Within r²SCAN, SrPdPtIn (R3m) is found to have a unit cell volume (hexagonal axes, Z = 3) of 287.4 Å³. Within GGA-PBEsol, SnGa2MnO6 (P-6m2) is found to have a unit cell volume of 114.2 Å³ and a number of atoms in the cell of 10. alpha-KNO3 was studied in GGA-PBE, where its unit cell volume (Z = 4) equals 340.2 Å³ and its volume per atom equals 17.01 Å³. Within r²SCAN, EuTaO2N (Pmma) is found to have a unit cell volume (Z = 2) of 130.7 Å³. Within r²SCAN, K4Ac3CdO8 (C2/m) is found to have a unit cell volume (Z = 2) of 611.5 Å³. Within HISS, Rh (I4/mmm) is found to have a unit cell volume (2 atoms) of 27.39 Å³. Na2LiAlF6 (Fm-3m) was studied in r²SCAN, where its unit cell volume (Z = 4) equals 420.8 Å³ and its volume per atom equals 10.52 Å³. zinc-blende BiIn was studied in r2SCAN+rVV10, where its unit cell volume (Z = 4) equals 302.7 Å³. Within r2SCAN+rVV10, tetragonal Bi2Pd is found to have a unit cell volume of 147.7 Å³, a number of atoms in the cell of 6 and a volume per atom of 24.61 Å³. In4PAsSb2 (Amm2) was studied in GGA-PBEsol, where its unit cell volume equals 489.3 Å³ and its number of atoms in the cell equals 16. Within PET-MAD-S 1.6 (machine-learned potential), Ga3PtSc2 (P3m1) is found to have a unit cell volume of 108.1 Å³ and a number of formula units Z of 1. Within r2SCAN+SOC, rock-salt HfN (Fm-3m) is found to have a unit cell volume (Z = 4) of 92.56 Å³. In3Ga3PAs5 (R3) was studied in PET-OMat-S (machine-learned potential), where its unit cell volume (hexagonal axes) equals 943.8 Å³ and its number of atoms in the cell equals 36. Within PET-OMat-S (machine-learned potential), Mg2SrN2 (P-3m1) is found to have a unit cell volume of 73.61 Å³ and a number of formula units Z of 1. Within GGA-PBEsol, MoRbSeO6 (P312) is found to have a unit cell volume (Z = 1) of 142.0 Å³. Th5AsSe4 (Immm) was studied in r2SCAN+rVV10, where its unit cell volume (20 atoms) equals 523.0 Å³ and its volume per atom equals 26.15 Å³. Within HSE06+D3, Pt5S8Se2 (P-3m1) is found to have a unit cell volume of 287.2 Å³ and a number of atoms in the cell of 15. Within EAM (force field), Pt4Co3Mo (I4/mmm) is found to have a unit cell volume (16 atoms) of 216.5 Å³ and a volume per atom of 13.53 Å³. TlKCl2 (R-3m) was studied in N12, where its unit cell volume (hexagonal axes) equals 388.3 Å³ and its number of formula units Z equals 3. Within HSE06+D3, C6H4F4Br2As2 (P-1) is found to have a unit cell volume (18 atoms) of 304.0 Å³. Within r²SCAN, Al3PSe3 (Pm) is found to have a unit cell volume (7 atoms) of 164.8 Å³ and a volume per atom of 23.54 Å³. Within PBE+D3(BJ), VZrHf2Se8 (P-3m1) is found to have a unit cell volume (Z = 1) of 274.8 Å³. SnTi4S10 (C2/m) was studied in PET-OMAD-S+D3(BJ) (machine-learned potential), where its unit cell volume equals 535.1 Å³, its number of atoms in the cell equals 30 and its volume per atom equals 17.84 Å³. Within r²SCAN, AuScO2 (P63/mmc) is found to have a unit cell volume of 110.4 Å³ and a number of atoms in the cell of 8. Within r2SCAN+rVV10, BaLaBeO3F (C2/m) is found to have a unit cell volume (28 atoms) of 391.7 Å³ and a volume per atom of 13.99 Å³. Within MACE-MPA-0 (machine-learned potential), Au2MnBa (P4/mmm) is found to have a unit cell volume (Z = 1) of 96.03 Å³. Within r²SCAN, Cu5Ni2Pt (I4/mmm) is found to have a unit cell volume of 187.2 Å³ and a number of formula units Z of 2. Within GGA-PBE, chalcopyrite InCuSe2 (I-42d) is found to have a unit cell volume (16 atoms) of 406.8 Å³. ZnMgGeS4 (I-4) was studied in vdW-DF-cx, where its unit cell volume (Z = 2) equals 302.0 Å³. Ag3Rb3As2 (R-3m) was studied in PET-MAD-S 1.6+D3(BJ) (machine-learned potential), where its unit cell volume (hexagonal axes) equals 697.7 Å³, its number of formula units Z equals 3 and its volume per atom equals 29.07 Å³. Ga3IrRh2 (P4/mmm) was studied in r²SCAN, where its unit cell volume (Z = 1) equals 81.90 Å³. Hf9Sc4S24 (C2/m) was studied in r2SCAN+rVV10, where its unit cell volume (74 atoms) equals 1671 Å³.